formula	space group	case	theory	calculated Eg [eV]
LiBa6ScTe4S6	P-3, trigonal	-	HSE06	0.64
SrCuIn2Sn	I4mm, tetragonal	same cell size and shape as SrAgIn2Sn	HSE06	0.00